DFT results

1. Rh3NiAl6 (Amm2), at 4 GPa: DFT-r2SCAN longest Rh–neighbour distance in the first coordination sphere 3.062 Å, volume strain ε$_V$ -2.164 %